First-principles data

According to r2SCAN+rVV10, niobium molybdenum manganese phosphide (NbMoMn₃P₅) [P6₃mc] has a crystallographic density D_x of 5.90 g/cc, an E_compound − E_competing phases of 24 meV/atom, a cohesive energy of 4.79 eV atom⁻¹ and a DOS at the Fermi level of 0.52 per eV per atom. According to optB86b-vdW, lead arsenide (Pb₅As₂) [R3̄m] has a crystallographic density D_x of 9.84 g/cc and a DOS at the Fermi level of 0.443 per eV per atom. According to r2SCAN+rVV10, amorphous Sb35Ge7Se58 (remark: a learned potential made the glass) has a mass density ρ_m of 5.04 g/cc. At the r2SCAN meta-GGA level, vanadium oxide (V₃O₄) [Fd3̄m] shows a crystallographic density D_x of 4.83 g/cc, an E_compound − E_competing phases of 3 meV/atom and a cohesive energy of 6.18 eV atom⁻¹. At the r2SCAN+rVV10 level, Cs2TeSe4 [C2/m] shows a crystallographic density D_x of 4.79 g/cc, an E_compound − E_competing phases of -15 meV/atom and a cohesive energy of 2.90 eV atom⁻¹. At the r2SCAN meta-GGA level, thallium(I) orthosilicate [P2₁3] shows a crystallographic density D_x of 7.93 g/cc, an E_compound − E_competing phases of 25 meV/atom and a cohesive energy of 4.20 eV atom⁻¹. At the GGA-PBEsol level, CaZnSbH [R-3m] shows a crystallographic density D_x of 4.692 g/cc, a nearest-neighbor distance averaged over all atoms of 2.220 Å, a length of lattice vector a of 4.312 Å, a unit-cell edge length c of 30.09 Å and an average distance from the Sb site to its 3 nearest neighbors of 2.640 Å. According to r2SCAN meta-GGA, intermetallic UNb₃ [R3̄m] has a crystallographic density D_x of 11.43 g/cc, an E_compound − E_competing phases of 111 meV/atom, a cohesive energy of 6.08 eV atom⁻¹ and a DOS at the Fermi level of 1.49 per eV per atom. According to r2SCAN+rVV10, 1T-germanium ditelluride [P3̄m1] has a crystallographic density D_x of 6.39 g/cc, an E_compound − E_competing phases of 128 meV/atom, a cohesive energy of 2.92 eV atom⁻¹ and a DOS at the Fermi level of 0.61 per eV per atom. At the r2SCAN+U level, Li2Zn6FeGaO8(CO3)2 [Pc] shows a crystallographic density D_x of 4.48 g/cc and an E_compound − E_competing phases of 43 meV/atom. According to HSE06 hybrid DFT, Mg₂SrP₂O₈ [R3̄] has a crystallographic density D_x of 3.646 g/cc, a nearest-neighbor distance averaged over all atoms of 1.709 Å, a length of lattice vector a of 4.812 Å, a unit-cell edge length c of 22.22 Å and an average distance from the P site to its 4 nearest neighbors of 1.539 Å. At the r2SCAN meta-GGA level, CuYOSe [P4/nmm] shows a crystallographic density D_x of 6.27 g/cc, an E_compound − E_competing phases of 13 meV/atom and a cohesive energy of 5.53 eV atom⁻¹. At the r2SCAN+rVV10 level, intermetallic Pb₅Bi₄ [C2/m] shows a crystallographic density D_x of 10.75 g/cc, an E_compound − E_competing phases of 43 meV/atom, a cohesive energy of 2.81 eV atom⁻¹ and a DOS at the Fermi level of 0.46 per eV per atom. At the r2SCAN+rVV10 level, In2AsP [P2/m] shows a crystallographic density D_x of 5.13 g/cc and a cohesive energy of 3.25 eV atom⁻¹. At the r2SCAN+rVV10 level, LuCuTe2 [R-3m] shows a crystallographic density D_x of 8.08 g/cc, an E_compound − E_competing phases of 192 meV/atom and a cohesive energy of 4.23 eV atom⁻¹. According to r2SCAN+D4, AuSb₄Te₇ [P3̄m1] has a crystallographic density D_x of 6.99 g/cc, an E_compound − E_competing phases of 24 meV/atom and a DOS at the Fermi level of 0.28 per eV per atom. At the r2SCAN+rVV10 level, intermetallic KAgSn [I4/mmm] shows a crystallographic density D_x of 4.87 g/cc, an E_compound − E_competing phases of 57 meV/atom, a cohesive energy of 2.72 eV atom⁻¹ and a DOS at the Fermi level of 0.18 per eV per atom. At the r2SCAN meta-GGA level, inverse Heusler CoFe₂Si [F4̄3m] shows a crystallographic density D_x of 7.65 g/cc, an E_compound − E_competing phases of 13 meV/atom, a cohesive energy of 5.00 eV atom⁻¹ and a DOS at the Fermi level of 0.56 per eV per atom. At the r2SCAN meta-GGA level, CrFeMnCoN₄ [P4/nmm] shows a crystallographic density D_x of 6.62 g/cc, an E_compound − E_competing phases of 148 meV/atom, a cohesive energy of 4.68 eV atom⁻¹ and a DOS at the Fermi level of 0.30 per eV per atom. According to r2SCAN+rVV10, C10H24N2O4 [C2/m] (remark: elastically unstable) has a crystallographic density D_x of 1.17 g/cc. According to GGA-PBEsol, rhenium aluminum silicide (Re₃Al₂Si₄) [C2/m] has a crystallographic density D_x of 10.10 g/cc, an E_compound − E_competing phases of 59 meV/atom and a DOS at the Fermi level of 0.28 per eV per atom. At the r2SCAN meta-GGA level, Ba2SrUO6 [P21/c] shows a crystallographic density D_x of 6.63 g/cc, an E_compound − E_competing phases of -31 meV/atom and a cohesive energy of 6.18 eV atom⁻¹. At the r2SCAN+rVV10 level, melt-quenched amorphous Si₀.₅₂Y₀.₄B₀.₀₈O₀.₆₉N₀.₇₂ (remark: a learned potential made the glass) shows a dens. of 3.902 g/cc, a Young's modulus E of 124.587 GPa, an avg. CN of cations of 4.842, an average nearest-neighbor bond length of 2.038 Å and a ΔE_form of -2.306 eV atom⁻¹. According to r2SCAN+rVV10, intermetallic HoAu₃Ga₇ [R3̄c] has a crystallographic density D_x of 10.53 g/cc, an E_compound − E_competing phases of -16 meV/atom and a DOS at the Fermi level of 0.19 per eV per atom.